Formula, Space group, Functional, Frequency of the softest optical mode at the Brillouin-zone center [cm^-1]
Ni2SiO4, Fd-3m, r2SCAN+U, 169